DFT results

DFT-PBEsol gives Fe2MnGeN (I4/mcm, #140) a density of electronic states g(E) within roughly 0.4 eV on either side of the Fermi level of 0.885 states/eV per atom, a spin polarization around the Fermi energy of 13.54 % and a largest atomic spin magnetic moment of 1.223 Bohr magnetons.

DFT-PBEsol gives a S-on-Te substitution (site 2 of 2) in Nb2Te (C2/m, #12) (1 of 12 replaced) a density of electronic states g(E) within roughly 0.4 eV on either side of the Fermi level of 0.620 states/eV per atom.

DFT-PBEsol gives NiAg8In5 (Amm2, #38) (biaxially strained by -1% in the (001) plane) a density of electronic states g(E) within roughly 0.4 eV on either side of the Fermi level of 0.329 states/eV per atom, a strain-induced change in total energy of 1.547 meV atom⁻¹ and an average in-plane stress (tensile positive) of -1.464 GPa.

DFT (LDA) gives AgIn3 (Pm-3m) (remark: doubtful) a density of electronic states g(E) within roughly 0.4 eV on either side of the Fermi level of 0.415 states/eV per atom.

DFT-PBEsol gives CaNiSnGe2 (I4mm, #107) a density of electronic states g(E) within roughly 0.4 eV on either side of the Fermi level of 0.347 states/eV per atom.

DFT-PBEsol gives the neutral Mg self-interstitial in Mg4As3 (I-43d, #220) (56-site supercell) a density of electronic states g(E) within roughly 0.4 eV on either side of the Fermi level of 0.438 states/eV per atom.

hybrid DFT (HSE06) predicts that a Sr-on-Ba substitution in Ba2IrPt3Ge4 (P-4m2, #115) (1 of 8 replaced) has a density of electronic states g(E) within roughly 0.4 eV on either side of the Fermi level of 0.405 states/eV per atom.

r2SCAN+rVV10 gives a neutral Cu-on-Al antisite in CrCuAl (P4/nmm, #129) (24-site supercell) (remark: doubtful: the cells may be in different spin or electronic states, so their differences needn't come from the stated change) a density of electronic states g(E) within roughly 0.4 eV on either side of the Fermi level of 0.323 states/eV per atom, a spin polarization around the Fermi energy of 14.68 %, a total spin moment ms of the cell of 0.781 Bohr magnetons and a largest atomic spin magnetic moment of 2.169 Bohr magnetons.

hybrid DFT (HSE06) predicts that Ti4CoNi8Al3 (P4/mmm, #123) (P = 8 GPa) has a density of electronic states g(E) within roughly 0.4 eV on either side of the Fermi level of 0.409 states/eV per atom, a spin polarization around the Fermi energy of 21.95 % and a largest atomic spin magnetic moment of 2.020 Bohr magnetons.

DFT-PBEsol gives a Cd-on-Zn substitution (site 2 of 3) in BaZn5 (Cmcm, #63) (1 of 20 replaced) a density of electronic states g(E) within roughly 0.4 eV on either side of the Fermi level of 0.399 states/eV per atom.

DFT-PBEsol gives Co3Sn4 (C2/m) (spins ferromagnetic) a density of electronic states g(E) within roughly 0.4 eV on either side of the Fermi level of 0.951 states/eV per atom, a spin polarization around the Fermi energy of -20.61 % and a largest atomic spin magnetic moment of 0.417 Bohr magnetons.

rev-vdW-DF2 predicts that TaW3Se8 (Imm2) (+1.5% uniaxial strain along [100]) has a density of electronic states g(E) within roughly 0.4 eV on either side of the Fermi level of 0.304 states/eV per atom, a strain-induced change in total energy of 2.274 meV atom⁻¹ and an applied uniaxial stress (σ > 0 for tension) of 2.411 GPa.

optB88-vdW predicts that SrPt3 (R-3m, #166) has a density of electronic states g(E) within roughly 0.4 eV on either side of the Fermi level of 0.589 states/eV per atom.

mBEEF predicts that HfTi4N (C2/c, #15) (biaxially strained by +3.6% in the (010) plane) has a density of electronic states g(E) within roughly 0.4 eV on either side of the Fermi level of 0.913 states/eV per atom.

HSE12s predicts that an As-on-S substitution (site 4 of 4) in ordered PtS0.8Se0.6Te0.6 (P1, #1) (1 of 8 replaced) has a density of electronic states g(E) within roughly 0.4 eV on either side of the Fermi level of 0.128 states/eV per atom.

GFN1-xTB (tight binding) gives NbW3S4Se4 (Imm2) a density of electronic states g(E) within roughly 0.4 eV on either side of the Fermi level of 0.385 states/eV per atom.